[DFT (r2SCAN)] Nb2TaV2Al [C2/m]: smallest first-neighbour distance of tantalum = 2.535 Å, longest Ta bond length in the first coordination shell = 3.079 Å